Zr4SiC2 in #63 by r²SCAN → lightness (L*) 72, CIELAB red-green coordinate a* -1, CIELAB yellow-blue coordinate b* 0.00, chroma C* 1
Sc5Mg4Cu in #123 by r²SCAN → lightness (L*) 78, CIELAB red-green coordinate a* 0.00, CIELAB yellow-blue coordinate b* 0.00, chroma C* 0.00
Ta2VIr in Fm-3m by r²SCAN → lightness (L*) 84, CIELAB red-green coordinate a* 1, CIELAB yellow-blue coordinate b* 2, chroma C* 2
NbVMn2 in #51 by r²SCAN → lightness (L*) 76, CIELAB red-green coordinate a* 1, CIELAB yellow-blue coordinate b* -1, chroma C* 2
ordered Hf0.5Zr0.5Ni2In in #187 by r²SCAN → lightness (L*) 72, CIELAB red-green coordinate a* -5, CIELAB yellow-blue coordinate b* -4, chroma C* 6
SrCa2Mg3 in #123 by r²SCAN → lightness (L*) 82, CIELAB red-green coordinate a* -6, CIELAB yellow-blue coordinate b* 2, chroma C* 6
LaBi2Cu2O4Te2 in #139 by r2SCAN+rVV10 → lightness (L*) 59, CIELAB red-green coordinate a* -2, CIELAB yellow-blue coordinate b* -1, chroma C* 2
Mg5Rh4Zn in P4/mmm by r²SCAN → lightness (L*) 85, CIELAB red-green coordinate a* -1, CIELAB yellow-blue coordinate b* 10, chroma C* 10
Ti5RhPt2 in #115 by r²SCAN → lightness (L*) 79, CIELAB red-green coordinate a* 2, CIELAB yellow-blue coordinate b* 3, chroma C* 3
Y4InSn3 in Pmm2 by r²SCAN → lightness (L*) 72, CIELAB red-green coordinate a* 1, CIELAB yellow-blue coordinate b* -1, chroma C* 2
Ni3Ir in #12 by r²SCAN → lightness (L*) 86, CIELAB red-green coordinate a* 2, CIELAB yellow-blue coordinate b* -1, chroma C* 2
Pt6AgSb in #225 by r²SCAN → lightness (L*) 82, CIELAB red-green coordinate a* -4, CIELAB yellow-blue coordinate b* 2, chroma C* 4
NbMn2Pt in P4/mmm by r²SCAN → lightness (L*) 80, CIELAB red-green coordinate a* -1, CIELAB yellow-blue coordinate b* 0.00, chroma C* 1
La2Ag2Sn in #71 by r²SCAN → lightness (L*) 77, CIELAB red-green coordinate a* 0.00, CIELAB yellow-blue coordinate b* 1, chroma C* 1
LaPtZnGa2 in #44 by r²SCAN → lightness (L*) 80, CIELAB red-green coordinate a* 2, CIELAB yellow-blue coordinate b* 9, chroma C* 10
SrCu2Zn9 in #141 by r²SCAN → lightness (L*) 86, CIELAB red-green coordinate a* -2, CIELAB yellow-blue coordinate b* -1, chroma C* 2
NbNiGa in P-6m2 by r²SCAN → lightness (L*) 80, CIELAB red-green coordinate a* -2, CIELAB yellow-blue coordinate b* 1, chroma C* 2
Pt5AgZn6 in Cmmm by r²SCAN → lightness (L*) 80, CIELAB red-green coordinate a* 1, CIELAB yellow-blue coordinate b* 9, chroma C* 9
Mg3Ni2Ag in #123 by r²SCAN → lightness (L*) 80, CIELAB red-green coordinate a* 5, CIELAB yellow-blue coordinate b* -4, chroma C* 6
La4Ni2Hg3 in #10 by r²SCAN → lightness (L*) 80, CIELAB red-green coordinate a* -1, CIELAB yellow-blue coordinate b* 6, chroma C* 7
Dy2Ru3Ge5 in #72 by r²SCAN → lightness (L*) 73, CIELAB red-green coordinate a* -2, CIELAB yellow-blue coordinate b* 0.00, chroma C* 2
UNH in #166 by r²SCAN → lightness (L*) 50, CIELAB red-green coordinate a* 3, CIELAB yellow-blue coordinate b* -6, chroma C* 7
Lu2Ni3B6 in Cmmm by r²SCAN → lightness (L*) 78, CIELAB red-green coordinate a* 4, CIELAB yellow-blue coordinate b* 5, chroma C* 6
Ca2Ag5Zn4 in #69 by r²SCAN → lightness (L*) 90, CIELAB red-green coordinate a* -2, CIELAB yellow-blue coordinate b* 9, chroma C* 9
ordered CoGa0.5Al0.5 in #123 by r²SCAN → lightness (L*) 77, CIELAB red-green coordinate a* 0.00, CIELAB yellow-blue coordinate b* 11, chroma C* 11
NiIrZnIn in #216 by r²SCAN → lightness (L*) 79, CIELAB red-green coordinate a* 1, CIELAB yellow-blue coordinate b* 3, chroma C* 3
Fe2CoPdN in #123 by r²SCAN → lightness (L*) 75, CIELAB red-green coordinate a* -1, CIELAB yellow-blue coordinate b* -2, chroma C* 2
AgAu3ZnGa in P21/m by r²SCAN → lightness (L*) 90, CIELAB red-green coordinate a* -1, CIELAB yellow-blue coordinate b* 4, chroma C* 4
Ti3FeCo2 in #123 by r²SCAN → lightness (L*) 77, CIELAB red-green coordinate a* 2, CIELAB yellow-blue coordinate b* -1, chroma C* 2
BaAg2Al in #166 by r²SCAN → lightness (L*) 85, CIELAB red-green coordinate a* -5, CIELAB yellow-blue coordinate b* 23, chroma C* 23
HfNi2P2 in #164 by r²SCAN → lightness (L*) 71, CIELAB red-green coordinate a* -1, CIELAB yellow-blue coordinate b* 3, chroma C* 3
Pd3Zn8 in #12 by r²SCAN → lightness (L*) 82, CIELAB red-green coordinate a* 2, CIELAB yellow-blue coordinate b* 6, chroma C* 7